We ran DFT-PBEsol on Gd<sub>3</sub>O<sub>2</sub>F<sub>4</sub> [I4/mmm] (remark: another spin order may be lower) and found that its total spin moment is 20.35 μB/formula unit.